Computed values

According to r²SCAN, monoclinic La8Ni2C (space group C2/m) has a DOS at EF of 0.99 per eV per atom.